1. Ba2GaBi2 (Cmc21, no. 36): PBEsol volume of the conventional unit cell 779.8 Å³, number of atoms in the cell 20
2. Pb5O4 (Pmmn, no. 59): r²SCAN+rVV10 volume of the conventional unit cell (72 atoms) 1527 Å³
3. Sc2AlN3 (P2/m): optPBE-vdW volume of the conventional unit cell (Z = 2) 128.0 Å³
4. tetragonal strontium titanium oxide (I4/mcm, no. 140): r2SCAN volume of the conventional unit cell (20 atoms) 238.3 Å³
5. LaYS3 (P21/m): r2SCAN volume of the conventional unit cell 957.6 Å³, number of formula units Z 8
6. NbCuB (Cmcm, no. 63): r2SCAN volume of the conventional unit cell (12 atoms) 138.7 Å³, volume per atom 11.56 Å³
7. MgPd2Al (Fm-3m, no. 225): LDA volume of the conventional unit cell (16 atoms) 227.7 Å³, volume per atom 14.23 Å³
8. GeSiO4 (I-4, no. 82): PBE volume of the conventional unit cell 188.4 Å³, number of formula units Z 2, volume per atom 15.70 Å³